{"formula": "Cu2GeSe3", "sg": "No. 9", "xc": "r2SCAN with spin–orbit coupling", "remark": "The undoped crystal's own electrons and holes change the coefficient by 10 μV/K or more up to 10¹⁹ per cm³ at 300 K, up to 10²⁰ at 600 K and up to 10²⁰ at 900 K, and the second set's often at heavier doping and lower temperature too. Those values, of which some even have their sign reversed, hang on the gap, and on giving electrons and holes the same relaxation time. r2SCAN usually makes a gap too narrow. HSE06 gives these bands a gap of 0.42 eV", "intrinsic σ/τ at 300 K [×10¹⁸ per Ω m s]": 0.53, "intrinsic σ/τ at 600 K [×10¹⁸ per Ω m s]": 2.5, "intrinsic σ/τ at 900 K [×10¹⁸ per Ω m s]": 6.0}
{"formula": "BiYCaSe4", "sg": "No. 10", "xc": "r2SCAN with spin–orbit coupling", "intrinsic σ/τ at 600 K [×10¹⁸ per Ω m s]": 3.1e-05, "intrinsic σ/τ at 900 K [×10¹⁸ per Ω m s]": 0.0041}
{"formula": "Ge3TeSe2", "sg": "No. 11", "xc": "r2SCAN with spin–orbit coupling", "remark": "The undoped crystal's own electrons and holes change the coefficient by 10 μV/K or more up to 10¹⁸ per cm³ at 300 K, up to 10¹⁹ at 600 K and up to 10²⁰ at 900 K, and the second set's often at heavier doping and lower temperature too. Those values, of which some even have their sign reversed, hang on the gap, and on giving electrons and holes the same relaxation time. r2SCAN usually makes a gap too narrow. HSE06 gives these bands a gap of 0.42 eV", "largest principal value of the undoped σ/τ tensor at 300 K [×10¹⁸ per Ω m s]": 0.031, "largest principal value of the undoped σ/τ tensor at 600 K [×10¹⁸ per Ω m s]": 0.79, "largest principal value of the undoped σ/τ tensor at 900 K [×10¹⁸ per Ω m s]": 2.7, "intrinsic conductivity per relaxation time σ/τ at 300 K along the second most conductive axis [×10¹⁸ per Ω m s]": 0.030, "intrinsic conductivity per relaxation time σ/τ at 600 K along the second most conductive axis [×10¹⁸ per Ω m s]": 0.73, "intrinsic conductivity per relaxation time σ/τ at 900 K along the second most conductive axis [×10¹⁸ per Ω m s]": 2.6}
{"formula": "Sn2Pt2NbSc", "sg": "No. 31", "xc": "r2SCAN with spin–orbit coupling", "remark": "The undoped crystal's own electrons and holes change the coefficient by 10 μV/K or more up to 10¹⁸ per cm³ at 600 K and up to 10¹⁹ at 900 K, and the second set's often at heavier doping and lower temperature too. Those values, of which some even have their sign reversed, hang on the gap, and on giving electrons and holes the same relaxation time. HSE06 gives these bands a gap of 0.88 eV", "undoped electrical conductivity over relaxation time along the c axis at 300 K [×10¹⁸ per Ω m s]": 4.4e-05, "undoped electrical conductivity over relaxation time along the c axis at 600 K [×10¹⁸ per Ω m s]": 0.031, "undoped electrical conductivity over relaxation time along the c axis at 900 K [×10¹⁸ per Ω m s]": 0.35}
{"formula": "zeta-V2O5", "sg": "No. 12", "xc": "r2SCAN with spin–orbit coupling", "remark": "The holes are so heavy that they may hop rather than move in bands, which the calculation assumes", "largest principal value of the undoped σ/τ tensor at 900 K [×10¹⁸ per Ω m s]": 0.00049, "intrinsic conductivity per relaxation time σ/τ at 900 K along the second most conductive axis [×10¹⁸ per Ω m s]": 3.6e-05, "relaxation-time-normalized conductivity at 900 K (undoped, third-highest principal value) [×10¹⁸ per Ω m s]": 2.5e-06}
{"formula": "Mg2Ba3Sb4", "sg": "No. 12", "xc": "r2SCAN with spin–orbit coupling", "remark": "The undoped crystal's own electrons and holes change the coefficient by 10 μV/K or more up to 10²⁰ per cm³ at 300 K, up to 10²⁰ at 600 K and up to 10²⁰ at 900 K, and the second set's often at heavier doping and lower temperature too. Those values, of which some even have their sign reversed, hang on the overlap, and on giving electrons and holes the same relaxation time. r2SCAN can close a real gap. HSE06 gives these bands no gap", "intrinsic σ/τ at 300 K [×10¹⁸ per Ω m s]": 9.0, "intrinsic σ/τ at 600 K [×10¹⁸ per Ω m s]": 13, "intrinsic σ/τ at 900 K [×10¹⁸ per Ω m s]": 17}
{"formula": "lisiguangite (PtCuBiS3)", "xc": "r2SCAN with spin–orbit coupling", "remark": "The undoped crystal's own electrons and holes change the coefficient by 10 μV/K or more up to 10¹⁹ per cm³ at 600 K and up to 10²⁰ at 900 K, and the second set's often at heavier doping and lower temperature too. Those values, of which some even have their sign reversed, hang on the gap, and on giving electrons and holes the same relaxation time. r2SCAN usually makes a gap too narrow", "undoped electrical conductivity over relaxation time along the c axis at 300 K [×10¹⁸ per Ω m s]": 0.00027, "undoped electrical conductivity over relaxation time along the c axis at 600 K [×10¹⁸ per Ω m s]": 0.079, "undoped electrical conductivity over relaxation time along the c axis at 900 K [×10¹⁸ per Ω m s]": 0.63}
{"formula": "Bi2S3", "sg": "No. 12", "xc": "HSE06 with spin–orbit coupling", "intrinsic σ/τ at 300 K [×10¹⁸ per Ω m s]": 1.2e-05, "intrinsic σ/τ at 600 K [×10¹⁸ per Ω m s]": 0.012, "intrinsic σ/τ at 900 K [×10¹⁸ per Ω m s]": 0.15}
{"formula": "Al2Ru", "sg": "No. 70", "xc": "HSE06 with spin–orbit coupling", "undoped electrical conductivity over relaxation time along the c axis at 300 K [×10¹⁸ per Ω m s]": 1.9e-05, "undoped electrical conductivity over relaxation time along the c axis at 600 K [×10¹⁸ per Ω m s]": 0.015, "undoped electrical conductivity over relaxation time along the c axis at 900 K [×10¹⁸ per Ω m s]": 0.19}
{"formula": "wurtzite CdTe", "sg": "No. 186", "xc": "HSE06 with spin–orbit coupling", "intrinsic σ/τ at 900 K [×10¹⁸ per Ω m s]": 0.0011}
{"formula": "CdCu2GeTe2Se2", "sg": "No. 5", "xc": "r2SCAN with spin–orbit coupling", "remark": "The undoped crystal's own electrons and holes change the coefficient by 10 μV/K or more up to 10¹⁸ per cm³ at 300 K, up to 10¹⁹ at 600 K and up to 10²⁰ at 900 K, and the second set's often at heavier doping and lower temperature too. Those values, of which some even have their sign reversed, hang on the gap, and on giving electrons and holes the same relaxation time. r2SCAN usually makes a gap too narrow. HSE06 gives these bands a gap of 0.69 eV", "relaxation-time-normalized conductivity at 300 K (undoped, third-highest principal value) [×10¹⁸ per Ω m s]": 0.053, "relaxation-time-normalized conductivity at 600 K (undoped, third-highest principal value) [×10¹⁸ per Ω m s]": 0.53, "relaxation-time-normalized conductivity at 900 K (undoped, third-highest principal value) [×10¹⁸ per Ω m s]": 1.7}
{"formula": "KCuZrS3", "sg": "Cmcm", "xc": "r2SCAN with spin–orbit coupling", "remark": "The undoped crystal's own electrons and holes change the coefficient by 10 μV/K or more up to 10¹⁹ per cm³ at 900 K, and the second set's often at heavier doping and lower temperature too. Those values hang on the gap, and on giving electrons and holes the same relaxation time. r2SCAN usually makes a gap too narrow. HSE06 gives these bands a gap of 1.49 eV", "intrinsic electrical conductivity in the a direction divided by the relaxation time at 600 K [×10¹⁸ per Ω m s]": 0.0089, "intrinsic electrical conductivity in the a direction divided by the relaxation time at 900 K [×10¹⁸ per Ω m s]": 0.22, "undoped conductivity σ along lattice vector b divided by scattering time τ at 600 K [×10¹⁸ per Ω m s]": 8.3e-05, "undoped conductivity σ along lattice vector b divided by scattering time τ at 900 K [×10¹⁸ per Ω m s]": 0.0015, "undoped electrical conductivity over relaxation time along the c axis at 600 K [×10¹⁸ per Ω m s]": 0.0017, "undoped electrical conductivity over relaxation time along the c axis at 900 K [×10¹⁸ per Ω m s]": 0.043}